Calculated properties

crystal	space group	theory	remark	result
WSb2	I4/mcm	SCAN	-	unit cell volume (12 atoms) 247.6 Å³
LiAlHf2O6	Pmm2	SevenNet-l3i5 (machine-learned potential)	-	volume of the unit cell 128.9 Å³; number of formula units Z 1
ordered CdS0.5Se0.5	#123	DFT (r2SCAN)	-	unit-cell volume 86.87 Å³; number of atoms in the cell 4
Mn2ZnAs2	#164	r2SCAN+D3	D3 may have made this false	volume of the unit cell (5 atoms) 96.85 Å³
NaTeI4	#119	r2SCAN+rVV10	-	cell volume V 467.5 Å³; number of formula units Z 2
TaTi2SnS8	P2/m	r2SCAN+D3(BJ)	-	unit cell volume 242.8 Å³; number of formula units Z 1
spinel CdSc2S4	-	HSEsol	-	volume of the conventional unit cell 1216 Å³; number of atoms in the cell 56; volume per atom 21.71 Å³
CaF2-type PtGa2	-	DFT (PBEsol)	-	unit cell volume 207.5 Å³; number of formula units Z 4
rhodochrosite (manganous carbonate)	#167	DFT (r2SCAN)	not the ground state	volume of the unit cell (hexagonal axes) 311.0 Å³; number of formula units Z 6; volume per atom 10.37 Å³
Zr6AlGa2C3	#12	DFT (PBEsol)	-	unit cell volume 398.8 Å³; number of atoms in the cell 24
Ga4Sb3N	#215	DFT (r2SCAN)	-	unit cell volume (Z = 1) 188.5 Å³
Hf2Au	#139	revPBE	-	unit cell volume 126.0 Å³; number of atoms in the cell 6
3R-niobium(IV) sulfide	#160	PBE+rVV10L	-	volume of the conventional unit cell (hexagonal axes, Z = 3) 177.7 Å³
CaYbRhH6	#216	DFT (PBEsol)	-	volume of the unit cell (Z = 4) 354.6 Å³; volume per atom 9.850 Å³
KGa5SnP6	#160	hybrid DFT (HSE06)	-	cell volume (hexagonal axes) 870.9 Å³; number of formula units Z 3; volume per atom 22.33 Å³
langasite-type strontium tantalum gallium silicate	-	r2SCAN+D3	-	unit cell volume 300.2 Å³; number of formula units Z 1
Mg(ClO4)2·2H2O	#12	r2SCAN+D3	-	volume of the unit cell 370.6 Å³; number of atoms in the cell 34; volume per atom 10.90 Å³
ordered Hg0.6Zn0.4S	#8	hybrid DFT (HSE06)	-	conventional cell volume 468.0 Å³; number of atoms in the cell 20; volume per atom 23.40 Å³
TiNI	P4/nmm	rVV10	-	conventional cell volume 120.6 Å³; number of formula units Z 2
K2PtCl6-type rubidium hexachlorozirconate	-	PET-OMAD-S (machine-learned potential)	-	unit-cell volume 1034 Å³; number of formula units Z 4; volume per atom 28.72 Å³
ScO2	C2/m	hybrid DFT (HSE06)	-	volume of the unit cell 125.9 Å³; number of formula units Z 4; volume per atom 10.49 Å³
Bi2FeAlO6	#123	DFT (r2SCAN)	-	unit cell volume 112.5 Å³; number of formula units Z 1
TiPdCuIn	#216	PET-OMat-S (machine-learned potential)	-	cell volume V (Z = 4) 257.4 Å³; volume per atom 16.09 Å³
AgCdGaSe3	#20	DFT (r2SCAN)	-	unit cell volume 626.9 Å³; number of atoms in the cell 24; volume per atom 26.12 Å³
RaMn2Sb2	#164	DFT (r2SCAN)	-	cell volume V 158.0 Å³; number of formula units Z 1; volume per atom 31.60 Å³
La4SbAs2Te	P2/m	PET-MAD-S 1.6 (machine-learned potential)	-	volume of the unit cell 256.4 Å³; number of formula units Z 1
PbCN2	Pnma	r2SCAN+rVV10	-	unit cell volume 248.3 Å³; number of formula units Z 4
W2Ir3RhAl2	#107	DFT (LDA)	-	unit cell volume (16 atoms) 221.1 Å³; volume per atom 13.82 Å³
GeSSe	#14	HSE06+D3(BJ)	-	volume of the unit cell (Z = 4) 297.1 Å³; volume per atom 24.76 Å³
ThSbTe	#129	optB86b-vdW	-	cell volume 178.0 Å³; number of formula units Z 2; volume per atom 29.66 Å³
chalcopyrite beryllium silicon nitride	-	DFT (r2SCAN)	-	unit cell volume (16 atoms) 133.4 Å³; volume per atom 8.340 Å³
tetragonal zirconium oxide sulfide	-	DFT (PBEsol)	-	unit-cell volume 80.63 Å³; number of atoms in the cell 6